Computed values

Formula; Symmetry; System; Theory; Cell volume per atom [Å^3/atom]
Ti₃V₂Al₃; Immm; -; DFT (r2SCAN); 15.6
Nb2Ru3IrCo2; Pmm2; at 15 GPa; DFT-PBEsol; 12.9